{"formula": "LaNi2P2", "sg": "I4/mmm", "xc": "GGA-PBEsol", "cell volume (10 atoms) [Å³]": 149.2}
{"formula": "tetragonal Ni₅GeS₂", "sg": "I4/mmm", "xc": "rev-vdW-DF2", "cell volume (Z = 2) [Å³]": 216.7, "volume per atom [Å³]": 13.54}
{"formula": "orthorhombic Er₂RhSi₂B", "sg": "Fddd", "xc": "r2SCAN+rVV10", "cell volume (96 atoms) [Å³]": 1627}
{"formula": "orthorhombic ScNiP", "sg": "Pnma", "xc": "r²SCAN", "cell volume (Z = 4) [Å³]": 166.0, "volume per atom [Å³]": 13.83}
{"formula": "CaIn7", "sg": "Fm-3m", "xc": "r2SCAN+rVV10", "cell volume [Å³]": 819.2, "number of atoms in the cell": 32, "volume per atom [Å³]": 25.60}
{"formula": "t-ZrO₂", "xc": "r²SCAN", "cell volume [Å³]": 67.68, "number of atoms in the cell": 6}
{"formula": "monoclinic HfZrS₂Te₂", "sg": "Pm", "xc": "optB88-vdW", "cell volume (6 atoms) [Å³]": 162.5}
{"formula": "tetragonal AuAg₅", "sg": "P4/mmm", "xc": "PET-OMAD-S (machine-learned potential)", "cell volume (Z = 1) [Å³]": 99.85}
{"formula": "GaAl26P27", "sg": "F-43m", "xc": "B3LYP", "cell volume (216 atoms) [Å³]": 4536}
{"formula": "C15 ZrMo2", "sg": "Fd-3m", "xc": "LAK", "cell volume (Z = 8) [Å³]": 455.8, "volume per atom [Å³]": 18.99}
{"formula": "orthorhombic TaO(AsO₄)", "sg": "Cmc2₁", "xc": "r²SCAN", "cell volume [Å³]": 436.8, "number of formula units Z": 4}
{"formula": "Mg3VO4", "sg": "P4/mmm", "xc": "r²SCAN", "cell volume [Å³]": 75.92, "number of atoms in the cell": 8}